Computed values

1. intermetallic La2Au6Ga (P-3m1): r²SCAN hull distance 49 meV/atom, cohesive energy Ec 4.17 eV per atom, DOS at the Fermi level 0.40 per eV per atom, Sommerfeld parameter γ from the bare DOS at EF 8.46 mJ/(mol K²), mass density 13.01 g/cc, E_form (SOC) -0.698 eV per atom
2. intermetallic La2MnPt3Ga4 (P-4m2): r²SCAN hull distance 23 meV/atom, cohesive energy Ec 4.90 eV per atom, DOS at the Fermi level 0.62 per eV per atom, Sommerfeld parameter γ from the bare DOS at EF 14.6 mJ/(mol K²), mass density 10.12 g/cc, E_form (SOC) -0.938 eV per atom
3. B2 RuV: PBEsol+DMFT electronic specific-heat coefficient γ 9.986 mJ/(mol K²)
4. ZrO(C2O4) (zirconyl oxalate) (C2/c): PET-MAD, harmonic, at constant volume, on a structure that the potential relaxed and DFT didn't constant-volume heat capacity CV at 298 K (MLIP, harmonic approximation) 123.2 J/(mol K)
5. MoNiP (molybdenum nickel phosphide) (Pnma): PBEsol+DMFT electronic specific-heat coefficient γ 6.432 mJ/(mol K²)
6. gamma-CuTi-type AgTi: PBEsol+DMFT electronic specific-heat coefficient γ 1.936 mJ/(mol K²)
7. Sr3CaSn4O12 (strontium calcium tin oxide) (Pm): r²SCAN S_vib at 50 K 26 J/(mol K), S_vib at 100 K 108 J/(mol K), S_vib at 200 K 286 J/(mol K), S_vib at 298 K 434 J/(mol K), S_vib at 600 K 742 J/(mol K), S_vib at 1000 K 986 J/(mol K)
8. Zr3N4 (trizirconium tetranitride) (Pnma): r²SCAN S_vib at 50 K 7.0 J/(mol K), S_vib at 100 K 29.4 J/(mol K), S_vib at 200 K 81.9 J/(mol K), S_vib at 298 K 128.8 J/(mol K), S_vib at 600 K 232.4 J/(mol K), S_vib at 1000 K 317.1 J/(mol K)